Computed values

tetragonal Sc$_{4}$ZrN$_{5}$ (I4/mmm, tetragonal)
functional: r2SCAN
volume of the unit cell: 230.0 Å³
number of atoms in the cell: 20
volume per atom: 11.50 Å³

Rb2TlKH4 (Cmmm)
functional: LDA
volume of the unit cell (Z = 2): 335.2 Å³
volume per atom: 20.95 Å³

NiCuMg (P3m1)
functional: r2SCAN
volume of the conventional unit cell: 79.03 Å³
number of formula units Z: 2
volume per atom: 13.17 Å³

trigonal Zr$_{35}$TaReAl$_{17}$C$_{18}$ (P3m1, trigonal)
functional: r2SCAN
conventional cell volume: 1236 Å³
number of formula units Z: 1
volume per atom: 17.17 Å³